Computed values

Formula & Space group & Functional & Remark & Result \\
\hline
orthorhombic La4SSe5 & Immm, no. 71 & PET-OMat-S (machine-learned potential) & - & volume of the unit cell (20 atoms) 632.9 Å³ \\
NiFe & P2/m & GGA-PBEsol & - & volume of the unit cell 86.32 Å³; number of atoms in the cell 8; volume per atom 10.79 Å³ \\
hexagonal CrN2Zr & P-6m2, no. 187 & MACE-MPA-0 (machine-learned potential) & - & volume of the unit cell (4 atoms) 41.96 Å³ \\
tetragonal Ga2Zr3 & P4/mbm, no. 127 & GGA-PBE & - & volume of the unit cell (Z = 2) 200.6 Å³; volume per atom 20.06 Å³ \\
orthorhombic Cs2HfNa2Te4 & C222, no. 21 & rev-vdW-DF2 & - & volume of the unit cell 775.4 Å³; number of formula units Z 2 \\
hexagonal FSeY & P63mc, no. 186 & LDA & - & volume of the unit cell 117.6 Å³; number of atoms in the cell 6; volume per atom 19.60 Å³ \\
C14 HfMn2 & P63/mmc, no. 194 & LDA & - & volume of the unit cell (12 atoms) 157.3 Å³; volume per atom 13.11 Å³ \\
trigonal Ca3N2 & P-3m1, no. 164 & SevenNet-l3i5+D3(BJ) (machine-learned potential) & - & volume of the unit cell (5 atoms) 83.96 Å³ \\
cubic Be4SSe3 & P-43m, no. 215 & GFN1-xTB (tight binding) & - & volume of the unit cell 130.8 Å³; number of formula units Z 1; volume per atom 16.36 Å³ \\
trigonal CrMnSe2 & P-3m1, no. 164 & GGA-PBE & not the ground state & volume of the unit cell (4 atoms) 73.86 Å³ \\
SrPt2Zn3 & P6/mmm & MS-PBEl & - & volume of the unit cell (Z = 1) 109.5 Å³; volume per atom 18.26 Å³ \\
rhombohedral C2MoV2 & R-3m, no. 166 & GGA-PBEsol & - & volume of the unit cell (hexagonal axes) 157.6 Å³; number of formula units Z 3; volume per atom 10.50 Å³ \\
rhombohedral Pd4W & R-3m, no. 166 & EAM (force field) & - & volume of the unit cell (hexagonal axes) 232.5 Å³; number of formula units Z 3 \\
K2Te & Fm-3m & PET-MAD-S 1.6+D3(BJ) (machine-learned potential) & - & volume of the unit cell (12 atoms) 527.1 Å³ \\
cubic MgPt7 & Fm-3m, no. 225 & optB86b-vdW & - & volume of the unit cell 489.9 Å³; number of formula units Z 4 \\
tetragonal CuGe4La2Pt3 & P-4m2, no. 115 & r²SCAN & - & volume of the unit cell 192.2 Å³; number of atoms in the cell 10 \\
zinc-blende CdS & F-43m & LAK & - & volume of the unit cell (Z = 4) 212.5 Å³; volume per atom 26.56 Å³ \\
trigonal HfSe10Sn2Zr2 & P3m1, no. 156 & rev-vdW-DF2 & - & volume of the unit cell (15 atoms) 384.2 Å³ \\
rock-salt IRb & Fm-3m, no. 225 & PET-OMAD-S (machine-learned potential) & - & volume of the unit cell 388.2 Å³; number of atoms in the cell 8; volume per atom 48.52 Å³ \\
monoclinic Br2ClHTl4 & P2/m, no. 10 & r²SCAN & - & volume of the unit cell 253.6 Å³; number of atoms in the cell 8 \\
NiPdO2 & R-3m & GGA-PBE & - & volume of the unit cell (hexagonal axes, Z = 3) 131.5 Å³ \\
orthorhombic GeSSe3Zr & Cmc21, no. 36 & HSE06+D3 & - & volume of the unit cell (24 atoms) 585.7 Å³; volume per atom 24.41 Å³ \\
trigonal S2TeY3 & P-3m1, no. 164 & GGA-PBEsol & - & volume of the unit cell 136.6 Å³; number of atoms in the cell 6 \\
monoclinic CsLi2RbS4Zn2 & C2, no. 5 & r2SCAN+SOC & - & volume of the unit cell 458.7 Å³; number of atoms in the cell 20; volume per atom 22.93 Å³ \\
monoclinic Ir5Mn & P2/m, no. 10 & optPBE-vdW & - & volume of the unit cell (6 atoms) 85.93 Å³; volume per atom 14.32 Å³ \\
rhombohedral GeSbSe3 & R-3, no. 148 & HSE06+D3(BJ) & - & volume of the unit cell (hexagonal axes, 30 atoms) 754.5 Å³ \\
orthorhombic As2In5Sb3 & Immm, no. 71 & r²SCAN & - & volume of the unit cell 522.8 Å³; number of atoms in the cell 20 \\
monoclinic Bi2Pd2Sr & P21/m, no. 11 & r²SCAN & - & volume of the unit cell 255.7 Å³; number of formula units Z 2 \\
Cs3Pb2I3Cl4 & Immm & r2SCAN+rVV10 & - & volume of the unit cell 1050 Å³; number of formula units Z 2 \\
FeIn2S4 & Fd-3m & MACE-MPA-0 (machine-learned potential) & - & volume of the unit cell 1213 Å³; number of formula units Z 8 \\
tetragonal Ca2NbO6Ti & P4/mmm, no. 123 & r²SCAN & - & volume of the unit cell 121.5 Å³; number of formula units Z 1; volume per atom 12.15 Å³ \\
rhombohedral C2Cl3PtZr4 & R-3m, no. 166 & r²SCAN & - & volume of the unit cell (hexagonal axes) 1124 Å³; number of atoms in the cell 60; volume per atom 18.74 Å³ \\